Simulation summary

crystal, space group, functional, result
Ge2TeI2, P-3m1, r²SCAN+rVV10, average volume per atom 31.8 Å³/atom
LiAgIn2Te4, I-4, vdW-DF-C09, electron effective mass 0.10 m₀